YScAl₂N₄ (space group P4mm) by PET-OMat-S+D3(BJ) (machine-learned potential) → conventional cell volume 87.26 Å³, number of formula units Z 1
Ti₂Mn₂VNiAl₂ (space group P4̄m2) by r2SCAN meta-GGA → unit cell volume 112.6 Å³, number of formula units Z 1, volume per atom 14.08 Å³
Ga₂ScAlO₆ (space group R3) by WC → unit-cell volume (hexagonal axes, Z = 3) 300.8 Å³
LaRhSi₃ (space group I4mm) by r2SCAN meta-GGA → volume of the conventional unit cell (Z = 2) 180.0 Å³